DFT results

Q: What does DFT-r2SCAN give for hexagonal Sc3CuC2 in P6_3/mmc?
A: The σ_abs/V for a small spherical nanoparticle in water at λ = 400–700 nm is 19 μm²/μm³ and the σ_abs/V for a small spherical nanoparticle in water at λ = 700–1350 nm is 2.5 μm²/μm³.

Q: What does DFT-r2SCAN give for YOs4P12 in Im-3?
A: The σ_abs/V for a small spherical nanoparticle in water at λ = 400–700 nm is 6.6 μm²/μm³ and the σ_abs/V for a small spherical nanoparticle in water at λ = 700–1350 nm is 1.8 μm²/μm³.